Computed values

Task: estimate the DFT (PBEsol) result for LiAgSb2O4 in Pm (remark: doubtful: the cell and its end members may not have kept one structure).
Answer: mixing enthalpy with respect to P21/m LiSbO2 and P21/m AgSbO2 7.136 meV/atom